Simulation summary

intermetallic BaCa5Zn4 in P4/mmm / DFT (r2SCAN) / reflectivity (450 nm): 55 % / reflectivity (550 nm): 61 % / reflectivity (633 nm): 57 % / reflectivity (650 nm): 60 %
intermetallic SrPdAgZn in R3m / DFT (r2SCAN) / Vzz at the Sr nucleus: -5.75 ×10²¹ V/m² / EFG asymmetry parameter η at the Sr site: 0.00 / magnitude of CQ(Sr): 42.4 MHz / highest-frequency Sr NQR line: 7.06 MHz / Vzz at the Pd nucleus: 6.56 ×10²¹ V/m² / EFG asymmetry parameter η at the Pd site: 0.00
CsHoZnSe3 in Cmcm / r2SCAN+rVV10 / nearest-neighbour bond length d(Zn–Se): 2.42 Å / nearest-neighbour bond length d(Ho–Se): 2.84 Å / nearest-neighbour bond length d(Cs–Se): 3.60 Å
GeWO5 in Pc, no spin / r2SCAN+rVV10 / calculated bandgap: 2.24 eV
Cs3LiPu2Se6 in C2/m / r2SCAN+rVV10 shifted to the HSE06 gap / refractive index along the b axis at 589 nm: 2.55 / n (λ = 589 nm, E at 5° to a): 2.55 / refractive index at 589 nm for light polarized nearly perpendicular to the ab plane: 2.45
intermetallic Zr2Ti3Ga4 in P2_1/c / DFT (r2SCAN) / average net Bader charge per Zr atom: 1.36 e / average net Bader charge per Ti atom: 1.16 e / average net Bader charge per Ga atom: -1.55 e
Ti2TaWC4 in P2/m / DFT-PBEsol / volume per atom: 10.2 Å^3/atom
Cd3S2Te in Imm2 / DFT (r2SCAN) (remark: without LO-TO splitting) / maximum zone-center phonon frequency (no LO-TO splitting): 278 cm-1
magnesium aluminum selenide MgAl2Se4 in R-3m / r2SCAN+rVV10 shifted to the HSE06 gap / calculated energy difference ΔE (absorption onset minus band gap): 1.08 eV / lowest photon energy with direct absorption coefficient α_dir ≥ 10 μm⁻¹: 4.19 eV / absorption coefficient at 589 nm from direct transitions: 0.13 per μm / limiting efficiency of a 0.5-micrometre-thick solar cell based on the direct absorption spectrum: 8.0 %
vanadium indium oxide V2InO6 in C2/m / PBEsol+DMFT / largest screened d-shell local moment in the paramagnetic phase: 0.419 μ_B / instantaneous d-shell moment (maximum over sites): 1.492 μ_B / quasi-particle mass in units of the bare band mass: 1.647
lithium barium zirconium sulfide Li2Ba2ZrS5 in C2/m, +1% biaxial strain in the (001) plane / DSH / calculated bandgap: 2.51 eV
Ba3Sr3Sb4As2 in P-62m / r2SCAN+rVV10 and r2SCAN / largest thickness-shear coupling k²: 0.5 % / thin-film piezo coefficient e31f (max.): 0.12 C/m2 / energy-harvesting figure of merit FOM_max: 0.17 GPa
interface between SrSi and SiGe(110) / DFT (r2SCAN) / specific interface energy γi: 0.50 J m-2
In5P3Sb2 in C2 / PET-OMAD-S (machine-learned potential) / bulk modulus B0: 54 GPa
intermetallic NdMn4Al8 in I4/mmm / r2SCAN, from the Fermi surface / ⟨ωp⟩: 2.50 eV
intermetallic Mg2LaSmCu4 in P-6m2, 1 + 1 superlattice / HISS / net magnetic moment μ: 0.81 μB/atom